Computed values

Q: What does r2SCAN give for Pb2BaF6 (P4mm)?
A: The enthalpy of formation is -3.05 eV per atom.

Task: estimate the LDA result for a sheet of ScAlSe3 (P3m1) (1 layer).
Answer: cleaving energy 0.27 J/m^2

Q: What does LDA give for BaSr3O4 (Pm-3m)?
A: The VRH shear modulus G is 55.40 GPa, the E_VRH is 139.9 GPa, the highest zone-center phonon frequency of the computed cell is 318.8 1/cm, the enthalpy of mixing ΔH_mix from the Fm-3m end members SrO and BaO is 49.37 meV atom⁻¹, the Poisson's ratio (Voigt–Reuss–Hill average) is 0.263 and the aggregate compressional wave velocity VP is 5.577 km/s.

Task: estimate the r2SCAN0 result for LiKSiF6 (P63mc).
Answer: calculated smallest valence-to-conduction band separation at the same k-point 11.56 eV, density 2.68 g/cm³ and energy above the lowest-energy combination of other phases 44 meV atom⁻¹

Q: What does r2SCAN give for SnAuY (P63mc)?
A: The density of states within about 0.2 eV of the Fermi energy is 0.114 states/eV per atom, the Drude plasma energy ħω_p averaged over directions is 1.579 eV, the basal-plane Drude plasma energy ħω_p is 1.764 eV, the unscreened plasma frequency along c is 1.117 eV, the orientationally averaged ρλ figure of merit is 105.7 10⁻¹⁶ Ω m² and the ρ0λ within the basal plane is 90.85 10⁻¹⁶ Ω m².

Q: What does r2SCAN+U+rVV10 give for MnRb2Br4 (I4/mmm)?
A: The mean atomic volume is 33.9 Å3/atom.

Q: What does r2SCAN+rVV10 give for Sn2PO4I (Ama2)?
A: The density is 4.70 g/cm³, the energy above the lowest-energy combination of other phases is 2 meV atom⁻¹ and the cohesion energy is 4.66 eV per atom.

Q: What does r2SCAN give for LiSi8 (Pmm2)?
A: The highest Γ-point phonon frequency without LO–TO splitting is 490 1/cm, the frequency of the lowest-lying optical mode is 88 1/cm and the phonon ω_rms is 331 1/cm.

Q: What does r2SCAN with independent particles and HSE06's gap give for InTeI (P21/c)?
A: The photovoltaic efficiency limit for an absorber thickness of 50 nm is 8.9 %.

When KBH4 (cubic, Fm-3m) is measured, the density is 1178 kg/m³ (298 K).
Q: What does r2SCAN give for KBH4 (R3m)?
A: The density is 1.08 g/cm³, the energy above the lowest-energy combination of other phases is 17 meV atom⁻¹ and the cohesion energy is 3.17 eV per atom.

Experiment gives Mg3Sb2 (P-3m1) a band gap of 0.82 eV (hexagonal).
Task: estimate the GW (G0W0 from PBE) result for anti-La2O3-type Mg3Sb2.
Answer: calculated energy band gap 0.52 eV

Q: What does r2SCAN give for Al2Ga (I4/mmm)?
A: The mean atomic volume is 16.2 Å3/atom.